{"formula": "Ti2NiZn", "sg": "Pmma", "xc": "r2SCAN", "Ni quadrupolar coupling magnitude [MHz]": 5.36, "frequency of the uppermost Ni NQR line [MHz]": 2.69, "V_zz at the Zn nucleus [×10²¹ V/m²]": -1.14, "asymmetry parameter of the electric field gradient at Zn": 0.26, "Zn quadrupolar coupling magnitude [MHz]": 3.35, "frequency of the uppermost Zn NQR line [MHz]": 0.992}
{"formula": "Ga2Y5Sb2", "sg": "Cmce, #64", "xc": "r2SCAN+rVV10", "Sb quadrupolar coupling magnitude [MHz]": 25.0, "frequency of the uppermost Sb NQR line [MHz]": 6.92}
{"formula": "CoVAs", "sg": "Pnma, #62", "xc": "r2SCAN", "Co quadrupolar coupling magnitude [MHz]": 8.69, "frequency of the uppermost Co NQR line [MHz]": 1.71, "V_zz at the As nucleus [×10²¹ V/m²]": 1.33, "asymmetry parameter of the electric field gradient at As": 0.24, "As quadrupolar coupling magnitude [MHz]": 9.97, "frequency of the uppermost As NQR line [MHz]": 5.03}
{"formula": "Rb4OCl", "sg": "C2/c, #15", "xc": "r2SCAN+rVV10", "Cl quadrupolar coupling magnitude [MHz]": 1.47, "frequency of the uppermost Cl NQR line [MHz]": 0.744}